formula  symmetry  functional  result
Na6OCl4  R-3c  r2SCAN  splitting of the top two valence bands 0.16 eV
CaSc4Ag5  P4/mmm  r2SCAN  ħω_p 4.33 eV; RMS Fermi velocity 4.70 ×10⁵ m/s; figure of merit ρ0λ 13.0 ×10⁻¹⁶ Ω m²; min. plasma freq. 3.27 eV; largest intraband plasma frequency 4.77 eV; ρλ product along the best axis 11.1 ×10⁻¹⁶ Ω m²